DFT results

| crystal | space group | functional | energy above the ground-state hull [meV/atom] | cohesive energy per atom [eV/atom] | total DOS at the Fermi energy [per eV per atom] | band value of the electronic specific heat coefficient [mJ/(mol K²)] | calculated density [g/cm³] | spin-orbit-corrected formation energy per atom [eV/atom] |
|---|---|---|---|---|---|---|---|---|
| Hf4Fe4Si7 | No. 139 | r2SCAN | 0.0 | 5.76 | 0.35 | 12.3 | 8.98 | -0.637 |